With HSE06, we obtain for Li on Ga's site next to interstitial H in wurtzite GaN [P63mc] (remark: shallow levels aren't counted) a max. stable charge state of 1 e and a most negative stable charge state of -1 e. Calculations on LuAM (Lu₄Al₂O₉) with HSE06 yield a calculated band gap of 5.77 eV.